Simulation summary

According to SevenNet-0 (machine-learned potential), LuMn2Ge2 (space group Fmmm) has a unit cell volume (Z = 4) of 328.5 Å³.

According to r²SCAN+D3, rhombohedral LaAlO₃ has a volume of the conventional unit cell (hexagonal axes, Z = 6) of 324.0 Å³.

According to DFT-PBEsol, Cd₃Be₂Se₅ (space group Imm2, No. 44) has a unit cell volume (Z = 2) of 461.5 Å³.

At the DFT-PBEsol level, Mn₂RhGe (space group P4/mmm, No. 123) shows a unit cell volume (4 atoms) of 50.94 Å³.

At the DFT (LDA) level, SrCuSi (space group P6₃/mmc, No. 194) shows a volume of the conventional unit cell of 128.1 Å³ and a number of formula units Z of 2.

According to DFT-PBE, TiNiGe2Si2 (space group F222) has a unit-cell volume (Z = 4) of 349.9 Å³.

According to r²SCAN+rVV10, zinc blende BeO has a volume of the unit cell (8 atoms) of 54.48 Å³ and a volume per atom of 6.810 Å³.

According to DFT-PBE, Zr₃Al₄C₆ (space group R3̄m, No. 166) has a volume of the conventional unit cell (hexagonal axes) of 478.5 Å³, a number of formula units Z of 3 and a volume per atom of 12.27 Å³.